{"compound": "NiBa2Te3O12", "space_group": "R-3m", "method": "r²SCAN+U", "modulus of rigidity (G) [GPa]": 51.2, "Young's modulus E [GPa]": 130, "lateral contraction ratio ν": 0.26, "density ρ [g/cm^3]": 5.81, "bulk modulus B [GPa]": 91.6, "universal anisotropic index": 1.3}
{"compound": "Ir3Ru3V2", "space_group": "P-6m2", "method": "r2SCAN meta-GGA", "modulus of rigidity (G) [GPa]": 173, "Young's modulus E [GPa]": 442, "lateral contraction ratio ν": 0.27, "density ρ [g/cm^3]": 15, "bulk modulus B [GPa]": 324, "universal anisotropic index": 0.05}